K₂MoF₅ (P4/mmm)
functional: TPSS
remark: not the ground state
total spin moment: 3.00 μB per formula unit